Computed values

Compound; Space group; System; Functional; Remark; Midgap formation energy [eV]
cubic ordered Cd₀.₂₅Zn₀.₇₅S; P-43m; Cd_Zn center, growth conditions giving the lowest defect formation energy; r2SCAN with HSE06 band edges; -; 0.06
tetragonal tricalcium aluminate; I4/mmm; Alᵢ center, growth conditions giving the lowest defect formation energy; r2SCAN with HSE06 band edges; further charges may be stable; 1.51